Simulation summary

r2SCAN-L predicts that MoP2 (#36) (-0.5% [100] uniaxial strain) has a density of states within about 0.2 eV of the Fermi level of 0.175 states/eV per atom, an energy relative to the unstrained cell of 0.363 meV/atom and a uniaxial stress, positive in tension of -1.364 GPa.
DFT (r2SCAN) predicts that Pt6AlGe (P4/mmm) has a states at Fermi level with spin-orbit coupling of 0.41 per eV per atom.
RPA@r2SCAN predicts that Rh7Au2 (#162) (remark: doubtful: it includes the strain energy of another functional's geometry) has a formation energy of 0.12 eV/atom.
r2SCAN with HSE06 band edges gives W on Lu's site in Lu2WO6 (P212121) (site 4a at 0.01 0.1 0.47) (remark: further charges may be stable) a unpaired electrons (charge +3) of 0.00, a unpaired electrons (charge +2) of 1, a unpaired electrons (charge 0) of 1, a unpaired electrons (charge -2) of 1 and a unpaired electrons (charge -3) of 0.00.
BEEF-vdW predicts that CoNi3CuAl5 (#99) has a density of states within about 0.4 eV of the Fermi level of 0.396 states/eV per atom, a spin polarisation near the Fermi level of 3.57 % and a largest spin moment on one atom of 0.478 μB.
rev-vdW-DF2 predicts that SrLaAu4Sn4 (#99) ((1+1) SL) (remark: doubtful: it includes the strain energy of another functional's geometry) has a formation energy of -0.61 eV/atom.
DFT (r2SCAN) gives MgCu4Zn (#216) a lowest optical phonon at the zone centre (negative if imaginary) of 82.22 cm⁻¹.
r2SCAN+rVV10 shifted to the HSE06 gap predicts that Na2AgICl6 (#1) has a refractive index at 589 nm (at 53° from a) of 1.75, a refractive index at 589 nm (at 37° from b) of 2.54 and a refractive index at 589 nm (at 21° from c) of 4.15.
r2SCAN+rVV10 gives La6Ge2Te3Se (#12) a states at the Fermi level per eV per atom of its element (La 5d) of 0.55, a states at the Fermi level per eV per atom of its element (La 4f) of 0.076, a states at the Fermi level per eV per atom of its element (Ge 4s) of 0.001, a states at the Fermi level per eV per atom of its element (Ge 4p) of 0.11, a states at the Fermi level per eV per atom of its element (Te 5s) of 0.002 and a states at the Fermi level per eV per atom of its element (Te 5p) of 0.061.
r2SCAN+rVV10 gives CsRb2AlS3 (#12) a hole mass (at 17° from the normal to the ab plane) of 5.3 m_e, a hole mass (along b) of 5.5 m_e and a hole mass (at 17° from a) of 9.1 m_e.
perturbation theory (r2SCAN) gives Ge3TeSe2 (#156) (temperature: 600, bands: hse06, carriers: electrons, doping: 19) an electronic permittivity, as AMSET was given it of 28.7.
DFT (r2SCAN) predicts that La3Y3Au4 (Amm2) has a plasma frequency of 2.02 eV, a rms Fermi velocity of 2.18 ×10⁵ m/s, a resistivity times mean free path of 28.3 ×10⁻¹⁶ Ω m², a lowest plasma frequency of 1.65 eV, a highest plasma frequency of 2.37 eV and a resistivity times mean free path along best axis of 20.3 ×10⁻¹⁶ Ω m².
r2SCAN shifted to the HSE06 gap predicts that Cs4Ga5Al (#5) has a refractive index at long wavelengths of 3.21, an electronic permittivity of 10.3, a refractive index at 589 nm of 3.56, a birefringence at long wavelengths of 0.637, a birefringence at 589 nm of 0.589 and an onset of direct absorption at 1 per μm of 0.82 eV.
hybrid DFT (HSE06) gives BaPr2NiO5(010) (#71) (top layer 2 O, then BaPr2NiO, from the bulk band edges) (remark: 4f levels left out) a surface ionization energy of 5.99 eV.
DFT (r2SCAN) predicts that YNi4In (#216) has a shear modulus of 58.3 GPa, a Young's modulus of 154 GPa, a Poisson ratio of 0.33, a density of 8.53 g/cm³, a hydrostatic bulk modulus of 148 GPa and a universal anisotropy index of 0.18.
r2SCAN+U and HSE06 predicts that BiMnO(PO4) (P21/c) has an electronic permittivity of 3.56, an ionic permittivity of 10.6, a refractive index of 1.89, a birefringence of 0.066, a reflectance below the gap of 0.094 and an electronic polarisability of 11.8 Å³ per formula unit.
r2SCAN+rVV10 gives amorphous Si69Ca31 oxynitride with 45% N (remark: a learned potential made the glass) a density of 2.89 g/cm³.
DFT (r2SCAN) gives Mg2CdZn2Se5 (#160) an electron effective mass of 0.15 m_e.
DFT (r2SCAN) predicts that Mg5Pd2(0001) (#194) (top layer 3 Mg, then Mg3Pd4) has a work function of 3.32 eV.
DFT (r2SCAN) gives C15 ScAl2 (#227) a plasma frequency of 4.16 eV, a rms Fermi velocity of 4.58 ×10⁵ m/s and a resistivity times mean free path of 13.7 ×10⁻¹⁶ Ω m².
r2SCAN+rVV10 gives Ca2ZnBiSb (#36) a calculated least direct gap of 0.44 eV and a calculated band gap with spin-orbit coupling of 0.00 eV.
DFT (r2SCAN) predicts that LiCa2La3Co3Cu3 (#5) has a density of 5.571 g/cm³, a mean distance to the nearest neighbour of 2.614 Å, a lattice constant a of 8.629 Å, a lattice constant b of 11.36 Å, a lattice constant c of 5.542 Å and a β of the conventional cell of 107.0 °.
hybrid DFT (HSE06) predicts that Zn vacancy in Zn7P10 (Fdd2) (site 16b at 0.11 0.29 0.67) (remark: further charges may be stable) has a transition level above valence band (-1/-2) of 0.82 eV and a transition level below conduction band (-1/-2) of 1.29 eV.
DFT (r2SCAN) predicts that TaNi6Cu (#187) has a states at the Fermi level of 0.67 per eV per atom.
r2SCAN with HSE06 band edges predicts that Nd vacancy in NdGa3(BO3)4 (R32) (in the growth that favours it most) (remark: further charges may be stable) has a formation energy with Fermi level at valence band top (charge +1) of 4.17 eV, a formation energy with Fermi level at valence band top (charge 0) of 5.91 eV, a formation energy with Fermi level at valence band top (charge -1) of 7.96 eV, a formation energy with Fermi level at valence band top (charge -2) of 8.58 eV and a formation energy with Fermi level at valence band top (charge -3) of 10.73 eV.
DFT (r2SCAN) predicts that Pd3BiSb (C2/m) has a field gradient Vzz (Bi) of -21.7 ×10²¹ V/m², a field gradient's asymmetry (Bi) of 0.77, a quadrupole coupling size (Bi) of 221 MHz, a highest NQR line (Bi) of 35.0 MHz, a field gradient Vzz (Sb) of -19.1 ×10²¹ V/m² and a field gradient's asymmetry (Sb) of 0.05.
r2SCAN+SOC gives orthorhombic Ca2Ge (remark: The undoped crystal's own electrons and holes change the coefficient by 10 μV/K or more up to 10¹⁸ per cm³ at 600 K and up to 10¹⁹ at 900 K, and the second set's often at heavier doping and lower temperature too. Those values, of which some even have their sign reversed, hang on the gap, and on giving electrons and holes the same relaxation time. r2SCAN usually makes a gap too narrow. HSE06 gives these bands a gap of 0.74 eV) a undoped conductivity over relaxation time (a, 300 K) of 1.9e-05 ×10¹⁸ per Ω m s, a undoped conductivity over relaxation time (a, 600 K) of 0.016 ×10¹⁸ per Ω m s, a undoped conductivity over relaxation time (a, 900 K) of 0.20 ×10¹⁸ per Ω m s, a undoped conductivity over relaxation time (b, 300 K) of 2.1e-05 ×10¹⁸ per Ω m s, a undoped conductivity over relaxation time (b, 600 K) of 0.019 ×10¹⁸ per Ω m s and a undoped conductivity over relaxation time (b, 900 K) of 0.24 ×10¹⁸ per Ω m s.
DFT (r2SCAN) gives ScMg4Zr (#47) a site moments (Sc) of 0.24 μB and a site moments (Zr) of 0.26 μB.
r2SCAN+rVV10 predicts that UAsSe4 (#10) has an electron mass within layers of 3.2 m_e, an electron density of states mass of 6.4 m_e, an effective density of conduction states at 300 K of 4e+20 per cm³, a distance to the next conduction band of its spin of 0.09 eV, a hole mass of 0.98 m_e and a hole mass within layers of 0.75 m_e.
SCAN gives Ni2CuIn (#225) a formation energy of -0.03 eV/atom.
a search for surface states (r2SCAN) predicts that Cu2CdGeSeS3 (Cm) (remark: may differ on a face or cut of like energy; a learned potential puts a cut that couldn't be used 0.15 J/m² lower) has a calculated reach of empty surface states into the gap of 0.00 eV, a calculated reach of filled surface states into the gap of 0.02 eV and a calculated part of the gap that surface states fill of 0.02 eV.
r2SCAN+rVV10 predicts that PdAlTe2 (#160) has a volume of 25.4 Å³/atom.